## SrFI on PtSSe
r2SCAN+rVV10 with HSE06 band edges results
remark: this method failed a lab check: barrier for holes
valence band discontinuity ΔE_v (positive if higher in PtSSe): 1.23 eV

## ZrSSe/SnSe2 van der Waals heterostructure
r2SCAN+rVV10 with HSE06 band edges results
remark: this method failed a lab check: barrier for holes
valence band discontinuity ΔE_v (positive if higher in SnSe2): -0.201 eV

## MoSeTe/WSeS van der Waals heterostructure
r2SCAN+rVV10 with HSE06 band edges results
remark: this method failed a lab check: barrier for holes
valence band discontinuity ΔE_v (positive if higher in WSeS): -0.844 eV

## MoO3/HfNCl van der Waals heterostructure
r2SCAN+rVV10 with HSE06 band edges results
remark: unreliable, as it has next to no gap; this method failed a lab check: barrier for holes
valence band discontinuity ΔE_v (positive if higher in HfNCl): 2.14 eV

## WTe2/antimonene van der Waals heterostructure
r2SCAN+rVV10 with HSE06 band edges results
remark: this method failed a lab check: barrier for holes
valence band discontinuity ΔE_v (positive if higher in antimonene): -0.0871 eV

## PtTeS on arsenene
r2SCAN+rVV10 with HSE06 band edges results
remark: this method failed a lab check: barrier for holes
valence band discontinuity ΔE_v (positive if higher in arsenene): 0.468 eV

## PtSe2/WSeTe van der Waals heterostructure
r2SCAN+rVV10 with HSE06 band edges results
remark: this method failed a lab check: barrier for holes
valence band discontinuity ΔE_v (positive if higher in WSeTe): 1.03 eV

## MoSSe/PtSe2 van der Waals heterostructure
r2SCAN+rVV10 with HSE06 band edges results
remark: this method failed a lab check: barrier for holes
valence band discontinuity ΔE_v (positive if higher in PtSe2): -0.212 eV

## MoTe2 on PbBi2Te4
r2SCAN+rVV10 with HSE06 band edges results
remark: unreliable, as it has next to no gap; this method failed a lab check: barrier for holes
valence band discontinuity ΔE_v (positive if higher in PbBi2Te4): -0.414 eV

## HfS2/Bi2Te2S van der Waals heterostructure
r2SCAN+rVV10 with HSE06 band edges results
remark: this method failed a lab check: barrier for holes
valence band discontinuity ΔE_v (positive if higher in Bi2Te2S): 1.16 eV

## GeBi2Te4/WSTe van der Waals heterostructure
r2SCAN+rVV10 with HSE06 band edges results
remark: unreliable, as it has next to no gap; this method failed a lab check: barrier for holes
valence band discontinuity ΔE_v (positive if higher in WSTe): 0.655 eV

## GaS/TiNBr van der Waals heterostructure
r2SCAN+rVV10 with HSE06 band edges results
remark: this method failed a lab check: barrier for holes
valence band discontinuity ΔE_v (positive if higher in TiNBr): -0.135 eV

## Bi2Te3/GeI2 van der Waals heterostructure
r2SCAN+rVV10 with HSE06 band edges results
remark: this method failed a lab check: barrier for holes
valence band discontinuity ΔE_v (positive if higher in GeI2): -0.650 eV

## WSe2/BiClTe van der Waals heterostructure
r2SCAN+rVV10 with HSE06 band edges results
remark: this method failed a lab check: barrier for holes
valence band discontinuity ΔE_v (positive if higher in BiClTe): -0.707 eV

## PtTe2/Mo0.5W0.5Te2 van der Waals heterostructure
r2SCAN+rVV10 with HSE06 band edges results
remark: this method failed a lab check: barrier for holes
valence band discontinuity ΔE_v (positive if higher in Mo0.5W0.5Te2): -0.434 eV

## SbI3/MoSi2N4 van der Waals heterostructure
r2SCAN+rVV10 with HSE06 band edges results
remark: this method failed a lab check: barrier for holes
valence band discontinuity ΔE_v (positive if higher in MoSi2N4): 0.473 eV